Computed values

According to DFT-r2SCAN, monoclinic Sc5SiS5 (No. 12) has a unit-cell volume (Z = 2) of 436.5 Å³. At the r²SCAN+rVV10 level, Hg4BeSe5 (I-4) shows a conventional cell volume of 519.2 Å³ and a number of formula units Z of 2. At the r²SCAN+rVV10 level, monoclinic Mg2(SO4)S (No. 12) shows a unit cell volume of 2133 Å³, a number of formula units Z of 20 and a volume per atom of 13.33 Å³. According to DFT-r2SCAN, monoclinic RhAu3Sn6 (No. 14) has a unit-cell volume of 457.0 Å³, a number of formula units Z of 2 and a volume per atom of 22.85 Å³. According to DFT-PBE, Pb2SnS3 (P21/m) has a unit cell volume (Z = 2) of 317.5 Å³. At the PET-OMat-S (machine-learned potential) level, MnFe4Pd2Ni3 (P4mm) shows a unit-cell volume of 123.4 Å³, a number of atoms in the cell of 10 and a volume per atom of 12.34 Å³. According to DFT-r2SCAN, orthorhombic IrCoSi2 (No. 31) has a unit-cell volume (Z = 2) of 102.7 Å³. According to DFT-r2SCAN, orthorhombic GeReF8 (No. 20) has a unit cell volume of 623.6 Å³ and a number of atoms in the cell of 40. At the DFT-r2SCAN level, Ta3Mo4 (C2/m) shows a conventional cell volume (Z = 2) of 232.1 Å³. At the DFT-HSE06 level, tetragonal ordered Ba0.25Sr0.25Ca0.5ReO3 (No. 105) shows a unit cell volume (40 atoms) of 491.6 Å³. According to MS2, monoclinic ordered Y2Hf1.5Zr1.5O9 (No. 8) has a cell volume (56 atoms) of 784.0 Å³. At the DFT-PBE level, orthorhombic CaMg (No. 65) shows a unit cell volume (Z = 6) of 377.2 Å³ and a volume per atom of 31.44 Å³.